MgZnO2 (P-6m2, no. 187), under uniaxial strain of +1% in the [1-100] direction by GGA-PBEsol -> lowest optical phonon frequency at Γ (imaginary shown as negative) 194.8 cm⁻¹
GaAl2P3 (I-4m2), -0.8% uniaxial strain along [001] by GGA-PBEsol -> lowest optical phonon frequency at Γ (imaginary shown as negative) 105.2 cm⁻¹, directionally averaged lattice thermal conductivity κL at room temperature 38.72 W/m·K, 300 K lattice thermal conductivity (LTC) transverse to the c axis 43.29 W/m·K, lattice thermal conductivity (κxx + κyy + κzz)/3 at room temperature with one isotope per element 39.50 W/m·K
NiCuAl3 (P3m1, no. 156) by PET-OMat-S (machine-learned potential) -> lowest optical phonon frequency at Γ (imaginary shown as negative) 159.7 cm⁻¹
In7GaTe4Se4 (Pm, no. 6) by MACE-MPA-0+D3(BJ) (machine-learned potential) -> lowest optical phonon frequency at Γ (imaginary shown as negative) 15.21 cm⁻¹